Calculated properties

RbCrCl₃ (space group C2/c, monoclinic) / r2SCAN+U+rVV10 / rubidium phonon band centre 61 cm^-1 / chromium phonon band centre 183 cm^-1 / chlorine phonon band centre 161 cm^-1